Simulation summary

When the (221) surface plane of Ga4Zr3O12 (P4/nbm) is calculated with r2SCAN, the surface ionisation energy is 7.00 eV.
When Zr5VFe4 (P4/mmm) is calculated with r2SCAN, the elastic shear modulus is 52.5 GPa, the elastic modulus (E) is 136 GPa, the Poisson coefficient is 0.30, the density is 7.19 g cm⁻³, the bulk modulus under hydrostatic loading is 111 GPa and the A^U is 0.76.
We ran PBEsol + spin-orbit coupling on YRu4Sn6 (I-42m) and found that its Drude plasma energy is 1.5 eV, its Fermi velocity v_F (rms) is 0.17 ×10⁶ m/s, its D(E_F) including both spins is 0.63 per eV per atom, its EPC constant λ is 0.41, its electron–phonon transport coupling constant λ_tr is 0.43 and its energy below which phonons contribute 50% of the transport coupling constant λ_tr is 13 meV.
We ran r2SCAN on Ca2PdZn6 (P-3m1) and found that its product of resistivity and electron mean free path along the least favourable axis is 16.1 ×10⁻¹⁶ Ω m².
When the (101) surface plane of Mn5Sc3Ti4O16 (P2/m) is calculated with r2SCAN, the surface energy per unit area is 1.16 J m⁻².
We ran r2SCAN on Sc3Pd7Si4 (C2/m) and found that its reflectivity for light of wavelength 450 nm is 49 %, its reflectivity for light of wavelength 550 nm is 54 %, its reflectivity for light of wavelength 633 nm is 52 % and its reflectivity for light of wavelength 650 nm is 52 %.
We ran r2SCAN on Ca substituting for Y adjacent to Ge substituting for Y in cubic yttrium oxide (Ia-3) and found that its metastable (0/1-) thermodynamic transition level above the valence band edge is 3.67 eV and its metastable (1-/2-) thermodynamic transition level above the valence band edge is 2.75 eV.
We ran r2SCAN+rVV10 on Hg2Sb3Br (C2/c) and found that its energy above hull (E_hull) is 2 meV/atom, its cohesive energy E_c is 2.06 eV/atom, its density is 7.48 g cm⁻³ and its formation energy per atom including spin-orbit coupling is -0.175 eV/atom.
We ran r2SCAN+U shifted to the HSE06 gap on Sr3Fe2MoO9 (P-3m1) and found that its refractive index at 589 nm (E ⊥ c) is 2.38 and its refractive index along the c axis at 589 nm is 2.37.
When ordered Ga0.5Al0.5Sb (I-42d) is calculated with HSEsol (remark: without LO-TO splitting), the maximum zone-center phonon frequency (no LO-TO splitting) is 327 cm^-1.
When KAgScCl5 (C2/c) is calculated with r2SCAN+rVV10, the occupied Cl 3p band center relative to the valence band maximum is -2.38 eV.
We ran r2SCAN on CuPdTeO6 (C2/c) and found that its wavenumber shift per unit pressure of the highest-lying mode is 3.9 cm-1/GPa, its mode gamma of the highest-energy phonon is 0.61, its lowest mode Grüneisen parameter γ_i, excluding modes below 50 cm-1 is -0.32 and its bulk modulus (K) is 104 GPa.
When Li2AgSb (Cmcm) is calculated with r2SCANh, the formation enthalpy is -0.49 eV/atom.
We ran r2SCAN on the (103) surface plane of T′-lanthanum cuprate and found that its work function Φ is 4.87 eV.
When PuPdGa (P63/mmc) is calculated with r2SCAN, the mean atomic volume is 20.1 Å^3/atom.
When LiIr5Be6 (Immm) is calculated with r2SCAN, the imaginary part of the dielectric constant due to interband transitions at 3 eV is 13 and the imaginary part of the dielectric constant due to interband transitions at 5 eV is 7.6.
We ran r2SCAN with HSE06 band edges on F substituting for S in ordered AgAlSe1.5S0.5 (C2) and found that its E_ZPL (hole capture, initial charge -1) is 1.34 eV, its reorganisation energy λ for hole capture by a centre of charge -1 is 0.43 eV, its mean energy of the phonons coupled to hole capture by a centre of charge -1 is 24 meV, its lower bound on the Huang–Rhys factor S for hole capture in charge state -1 is 18.2, its ΔE_b (classical, nonradiative hole capture, q = -1) is 0.47 eV and its emission maximum assuming radiative hole capture by a center of charge -1 is 0.90 eV.
We ran r2SCAN on the (0001) surface plane of Sc7P3 (P63mc) (terminated by 3 Sc, with Sc beneath) and found that its work function Φ is 3.37 eV.
We ran r2SCAN on the (101) surface plane of NbGa3 (I4/mmm) (terminated by half a plane of Ga, with Ga and Nb beneath) and found that its work function Φ is 4.44 eV.
We ran r2SCAN+rVV10 on amorphous Sb40Ga24Te26Se10 (remark: a learned potential made the glass) and found that its density is 5.627 g cm⁻³, its elastic modulus (E) is 32.433 GPa, its average coordination number is 3.173, its average bond length is 2.727 angstrom and its formation energy per atom is -0.140 eV/atom.
We ran HSE12 on C9H3I2NO2S (C2/c) (remark: doubtful) and found that its average electron effective mass is 4.61 m0.
We ran HSE06 on Au2HgSiS2Se2 (C2) (on the lattice of Ag2HgSiS2Se2) and found that its lowest zone-centre optic mode frequency (negative when imaginary) is 31.93 cm^-1.
We ran r2SCAN+rVV10 on AgH3F6 (P-1) and found that its effective mass of holes in a direction inclined at 5° to [1−10] is 2.4 m0 and its effective mass of holes in a direction inclined at 3° to [110] is 4.1 m0.
When V6MnIn (Pm-3) is calculated with r2SCAN + spin-orbit coupling, the orbital moment μ_L of V for spins parallel to the a axis is -0.008 μB.